First-principles data

- Ca3PI3 (#25): DFT (LDA) unit-cell volume (7 atoms) 258.2 Å³